formula; symmetry; case; functional; remark; net magnetic moment [μB/atom]
tetragonal Ti16N17; I4/m, No. 87; -; r²SCAN+rVV10; -; 0.00
tetragonal TiMnRh2; P4/mmm, No. 123; (110) slab, thickness t = 4.3 Å; HSE06; -; 1.13
orthorhombic Ti2Co3Ir3; Pmmm, No. 47; -; r2SCAN; -; 0.00
monoclinic In2MnZr2S6; C2/m, No. 12; (010) slab, thickness t = 5.4 Å; r2SCAN; not the ground state; 0.45
tetragonal SrHfN2; P4/nmm, No. 129; -; r2SCAN; -; 0.00
tetragonal Ni2Pd3Au; P4/mmm, No. 123; -; r2SCAN; -; 0.45
tetragonal La2YZrO; P4/mmm, No. 123; -; r²SCAN+rVV10; -; 0.00
monoclinic Li3Ta12O31; Pm, No. 6; -; r2SCAN; -; 0.00
monoclinic Ra2CeAg5S6; C2/m, No. 12; -; r2SCAN; -; 0.00
orthorhombic YMoC2; Pnma, No. 62; -; r2SCAN; -; 0.00
cubic In3AlP4; P-43m, No. 215; -; r2SCAN; -; 0.00
cubic FeGa; Pm-3m, No. 221; same cell size and shape as FeAl; SCAN; -; 0.99
monoclinic Li2BiMnS4; P2/m, No. 10; -; r2SCAN; -; 0.50
Ni4Sn7As6; R-3; -; r2SCAN; -; 0.00
tetragonal EuIn2Pb; P4/mmm, No. 123; -; r2SCAN; -; 0.00
rhombohedral Na3CoCr3O8; R-3m, No. 166; -; r²SCAN+U; -; 0.00